Calculated properties

compound & symmetry & case & theory & remark & result \\
\hline
Sc-Pd-Cu compound Sc₂Pd₃Cu & P-3m1, No. 164 & - & r²SCAN & - & reflectance (450 nm) 39 %; reflectance (550 nm) 41 %; reflectance (633 nm) 43 %; reflectance (650 nm) 43 % \\
indium monosulfide (InS) & R3m, No. 160 & F substituting for S, position 3a, x/a = 0, y/b = 0, z/c = 0.29 & r2SCAN+rVV10 with HSE06 band edges & further charges may be stable & transition level above valence band (+1/-1) 1.21 eV; transition level below conduction band (+1/-1) 0.44 eV \\
Ba-Ag-Zn compound Ba₄AgZn & P4/mmm, No. 123 & Al substituting for Zn, 1/4 substitution & GGA-PBEsol & doubtful: the average over energy may be far from the value at the Fermi level itself, and can even change the other way & density of states within about 0.4 eV of the Fermi level 1.011 states/eV per atom \\
niobium zinc antimonide Nb₁₂ZnSb₃ & Fm-3, No. 202 & - & revTPSS & - & density 8.97 g/cm³; states at Fermi level 1.35 per eV per atom \\
La-In-Ag-Zn compound La₆InAgZn₄ & I4/mmm, No. 139 & uniaxial strain ε = -1.2% along [001] & r²SCAN & - & lowest optical phonon at the zone centre (negative if imaginary) 25.76 cm⁻¹ \\
TiAl3-type Pd₃Tl & I4/mmm, No. 139 & - & r²SCAN & - & states at the Fermi level per eV per atom of its element (Pd 4d) 0.27; states at the Fermi level per eV per atom of its element (Tl 6s) 0.064; states at the Fermi level per eV per atom of its element (Tl 6p) 0.29 \\
TiSnO4 & Cmm2 & - & r²SCAN & - & static permittivity 29 \\
Sc-Mg-Zr-Ag compound ScMgZrAg & P4mm, No. 99 & - & r²SCAN & - & nearest neighbours (Mg–Ag) 2.90 Å; nearest neighbours (Sc–Ag) 3.01 Å; nearest neighbours (Sc–Zr) 3.16 Å \\